LaPb3 (Pm-3m)
functional: r2SCAN
unit cell volume (4 atoms): 120.7 Å³

Ca2BN2Cl (Pnma)
functional: PBEsol
unit cell volume (Z = 4): 398.2 Å³